{"formula": "InAl2N3", "sg": "Cmc21", "xc": "DFT (r2SCAN)", "hydrostatic piezoelectric strain constant [pC/N]": 0.7, "algebraically smallest principal piezoelectric strain constant under a polar-axis field [pC/N]": -2.7, "max. piezoelectric shear coefficient d_shear [pC/N]": 7.6, "maximum thickness-shear electromechanical coupling coefficient k² [%]": 6.7}